DFT results

At the r2SCAN level, rhombohedral PuThP2 [R-3m, No. 166] shows a real part of the relative permittivity at 633 nm of 4.4 and an optical dielectric constant (imaginary part, 633 nm) of 6.6.

At the r2SCAN level, hexagonal SnPd2 [P6_3/mmc, No. 194] shows a real part of the relative permittivity at 633 nm of -6.5 and an optical dielectric constant (imaginary part, 633 nm) of 12.

At the r2SCAN level, NbVMo4 [P4/mmm] shows a real part of the relative permittivity at 633 nm of 0.78 and an optical dielectric constant (imaginary part, 633 nm) of 27.

At the r2SCAN level, monoclinic InZn8Au2 [C2/m, No. 12] shows a real part of the relative permittivity at 633 nm of -24 and an optical dielectric constant (imaginary part, 633 nm) of 27.

According to r2SCAN, orthorhombic MgYB4 [Pbam, No. 55] has a real part of the relative permittivity at 633 nm of 4.0 and an optical dielectric constant (imaginary part, 633 nm) of 9.9.

At the r2SCAN level, tetragonal InCo2CrC [P4/mmm, No. 123] shows a real part of the relative permittivity at 633 nm of 2.7 and an optical dielectric constant (imaginary part, 633 nm) of 18.

According to r2SCAN, tetragonal IrRu2Cr [P4/mmm, No. 123] has a real part of the relative permittivity at 633 nm of -3.4 and an optical dielectric constant (imaginary part, 633 nm) of 40.

According to r2SCAN, rhombohedral V2CSb [R-3m, No. 166] has a real part of the relative permittivity at 633 nm of -8.2 and an optical dielectric constant (imaginary part, 633 nm) of 23.